Calculated properties

When AgBi2TeS3 (space group R-3m) is calculated with r2SCAN+rVV10 (remark: metallic, and in good metals electrons carry most of the heat), the bulk-to-shear modulus ratio is 4.47, the longitudinal speed of sound is 3.31 km/s, the speed of sound (transverse waves) is 1.37 km/s, the Debye velocity is 1.55 km/s, the Debye temperature (Θ_D) is 154 K and the amorphous limit of the lattice thermal conductivity is 0.37 W m⁻¹ K⁻¹.

We ran r2SCAN on Bi6Ca4O13 (space group Amm2, #38) and found that its bulk-to-shear modulus ratio is 2.22, its longitudinal speed of sound is 3.79 km/s, its speed of sound (transverse waves) is 2.01 km/s, its Debye velocity is 2.24 km/s, its Debye temperature (Θ_D) is 264 K and its amorphous limit of the lattice thermal conductivity is 0.68 W m⁻¹ K⁻¹.

In the lab, CdS (P63mc) shows a longitudinal speed of sound of 4.25 km/s (single crystal, low temperature, resonant Brillouin scattering), a transverse speed of sound of 1.8 km/s (300 K) and a Debye temperature of 219 K. When cadmium sulphide (space group R3m, #160) is calculated with r2SCAN+rVV10, the bulk-to-shear modulus ratio is 3.96, the longitudinal speed of sound is 4.19 km/s, the speed of sound (transverse waves) is 1.82 km/s, the Debye velocity is 2.06 km/s, the Debye temperature (Θ_D) is 209 K and the amorphous limit of the lattice thermal conductivity is 0.51 W m⁻¹ K⁻¹.

When Sb3SeS3 (space group P-1, #2) is calculated with r2SCAN+rVV10 (remark: metallic, and in good metals electrons carry most of the heat), the bulk-to-shear modulus ratio is 1.76, the longitudinal speed of sound is 2.52 km/s, the speed of sound (transverse waves) is 1.43 km/s, the Debye velocity is 1.59 km/s, the Debye temperature (Θ_D) is 157 K and the amorphous limit of the lattice thermal conductivity is 0.33 W m⁻¹ K⁻¹.

When ordered Hf0.5Zr0.5Pd (space group Amm2, #38) is calculated with r2SCAN (remark: metallic, and in good metals electrons carry most of the heat), the bulk-to-shear modulus ratio is 4.10, the longitudinal speed of sound is 4.36 km/s, the speed of sound (transverse waves) is 1.87 km/s, the Debye velocity is 2.11 km/s, the Debye temperature (Θ_D) is 237 K and the amorphous limit of the lattice thermal conductivity is 0.64 W m⁻¹ K⁻¹.

We ran r2SCAN on potassium dinitramide (space group P2_1/c, #14) and found that its bulk-to-shear modulus ratio is 2.15, its longitudinal speed of sound is 3.67 km/s, its speed of sound (transverse waves) is 1.97 km/s, its Debye velocity is 2.20 km/s, its Debye temperature (Θ_D) is 275 K and its amorphous limit of the lattice thermal conductivity is 0.75 W m⁻¹ K⁻¹.

We ran r2SCAN on Ti2Mg (space group Cmcm, #63) (remark: metallic, and in good metals electrons carry most of the heat) and found that its bulk-to-shear modulus ratio is 1.81, its longitudinal speed of sound is 6.17 km/s, its speed of sound (transverse waves) is 3.48 km/s, its Debye velocity is 3.87 km/s, its Debye temperature (Θ_D) is 433 K and its amorphous limit of the lattice thermal conductivity is 1.0 W m⁻¹ K⁻¹.

We ran r2SCAN on In5ZnSc2 (space group Amm2, #38) (remark: metallic, and in good metals electrons carry most of the heat) and found that its bulk-to-shear modulus ratio is 2.53, its longitudinal speed of sound is 3.86 km/s, its speed of sound (transverse waves) is 1.96 km/s, its Debye velocity is 2.20 km/s, its Debye temperature (Θ_D) is 235 K and its amorphous limit of the lattice thermal conductivity is 0.56 W m⁻¹ K⁻¹.

When C7H5Cl2NO (space group Cc, #9) is calculated with r2SCAN+rVV10, the bulk-to-shear modulus ratio is 2.12, the longitudinal speed of sound is 3.50 km/s, the speed of sound (transverse waves) is 1.89 km/s, the Debye velocity is 2.11 km/s, the Debye temperature (Θ_D) is 275 K and the amorphous limit of the lattice thermal conductivity is 0.78 W m⁻¹ K⁻¹.

When C17H14CuN5S (space group P-1, #2) is calculated with r2SCAN+rVV10, the bulk-to-shear modulus ratio is 2.71, the longitudinal speed of sound is 3.61 km/s, the speed of sound (transverse waves) is 1.79 km/s, the Debye velocity is 2.01 km/s, the Debye temperature (Θ_D) is 275 K and the amorphous limit of the lattice thermal conductivity is 0.84 W m⁻¹ K⁻¹.

We ran r2SCAN+rVV10 on Cs3SbS3 (space group P213) and found that its bulk-to-shear modulus ratio is 2.41, its longitudinal speed of sound is 2.46 km/s, its speed of sound (transverse waves) is 1.27 km/s, its Debye velocity is 1.43 km/s, its Debye temperature (Θ_D) is 126 K and its amorphous limit of the lattice thermal conductivity is 0.25 W m⁻¹ K⁻¹.

We ran r2SCAN+rVV10 on BiCsP2S6 (space group P2_1, #4) and found that its bulk-to-shear modulus ratio is 2.46, its longitudinal speed of sound is 2.77 km/s, its speed of sound (transverse waves) is 1.42 km/s, its Debye velocity is 1.60 km/s, its Debye temperature (Θ_D) is 160 K and its amorphous limit of the lattice thermal conductivity is 0.35 W m⁻¹ K⁻¹.